MS-PBEl predicts that Mn$_2$Fe$_2$InGa$_3$ (Fmmm) (remark: not the ground state; doubtful: it includes the strain energy of another functional's geometry) has an energy of mixing from MnFeGa2 and MnFeIn2 in the P4/mmm structure of 59.02 meV/atom.